Hf₂AlN MAX phase, compare: mixture
functional: DFT (LDA)
LDA equilibrium volume: 15.05 Å3/atom
E_f (LDA): -1.279 eV atom⁻¹